Calculated properties

AgPSe3 (C2/m), electrons by HSE06+SOC => peak relaxation-time-normalized power factor at 300 K with S at least 100 μV K⁻¹ in absolute value 17 ×10¹⁰ W/(m K² s)
SrLa4Al4TiO15 (Cmmm), electrons by HSE06+SOC => peak thermoelectric power factor per relaxation time at 300 K 12 ×10¹⁰ W/(m K² s), peak thermoelectric power factor per relaxation time at 600 K 23 ×10¹⁰ W/(m K² s), peak thermoelectric power factor per relaxation time at 900 K 31 ×10¹⁰ W/(m K² s)